Computed values

* Hf6ON2 (P-31m, trigonal): the Boltzmann equation for a metal (on r²SCAN's electron-phonon coupling, with PBEsol's spin-orbit correction) electron mean free path λ at 300 K (r2SCAN, with any SOC correction) 2.0 nm, phonon contribution to the electrical resistivity at 300 K 132.45 micro-ohm cm, ρ(300 K) for 8 nm × 8 nm wire (r2SCAN, SOC-corrected where applicable) 164.2 micro-ohm cm, τ_Drude (300 K, r2SCAN, SOC-corrected where applicable) 6.8 fs, resistivity anisotropy ρ_max/ρ_min (r2SCAN, with any spin-orbit correction) 1.16, r2SCAN electron-phonon resistivity at 300 K in the lowest-resistivity direction, including any SOC correction 126.46 micro-ohm cm
* GeSbTe3 (R3m, rhombohedral): the Boltzmann equation for a metal (on r²SCAN's electron-phonon coupling, with PBEsol's spin-orbit correction) (remark: relaxed again to a c axis 6% longer than its try's) electron mean free path λ at 300 K (r2SCAN, with any SOC correction) 4.3 nm, phonon contribution to the electrical resistivity at 300 K at the r2SCAN level, with any spin-orbit coupling (SOC) correction included 59.83 micro-ohm cm
* ZnTi3N (Cmcm, orthorhombic): phonons alone in r²SCAN, at 300 K electron mean free path λ at 300 K (r2SCAN, with any SOC correction) 3.4 nm, phonon contribution to the electrical resistivity at 300 K at the r2SCAN level, with any spin-orbit coupling (SOC) correction included 44.04 micro-ohm cm